DFT results

trigonal InGa2Al3As6 in P3m1, no. 156
functional: r2SCAN
bulk modulus: 71 GPa

CsTiSe3 in P-1
functional: r2SCAN+rVV10
field gradient Vzz (Cs): 6.12 ×10²¹ V/m²
field gradient's asymmetry (Cs): 0.23
quadrupole coupling size (Cs): 0.508 MHz
highest NQR line (Cs): 0.108 MHz
field gradient Vzz (Ti): 2.11 ×10²¹ V/m²
field gradient's asymmetry (Ti): 0.70

tetragonal Sr3Nb2O7 in I4/mmm, no. 139
functional: r2SCAN
formation energy: -3.1 eV per atom

monoclinic Rb2K2AgAuP2 in Pm, no. 6
functional: HSE06
calculated band gap: 1.7 eV

tetragonal Ag2BeGeSe4 in I-4, no. 82, germanium-on-beryllium antisite (Ge_Be)
functional: r2SCAN with HSE06 band edges
remark: further charges may be stable
zero phonon line (hole capture at charge +1): 0.86 eV
relaxation energy (hole capture at charge +1): 0.38 eV
mean phonon energy (hole capture at charge +1): 20 meV
lower bound on the Huang Rhys factor (hole capture at charge +1): 18.6
classical barrier to nonradiative capture (hole capture at charge +1): 0.15 eV
emission peak if radiative (hole capture at charge +1): 0.48 eV

tetragonal Cu2CrS4 in I-42m, no. 121
functional: r2SCAN+rVV10
distance to the next valence band: 0.06 eV

Zr2SSe3, two-dimensional (2D) nanosheet
functional: HSE06@PBE
electron affinity: 4.7 eV

monoclinic InB3O6 in C2, no. 5, conduction electrons
functional: r2SCAN with spin–orbit coupling
Seebeck coefficient at 300 K (doping 1e+18 per cm³): -430 μV/K
Seebeck coefficient at 300 K (doping 1e+19 per cm³): -238 μV/K
Seebeck coefficient at 300 K (doping 1e+20 per cm³): -82 μV/K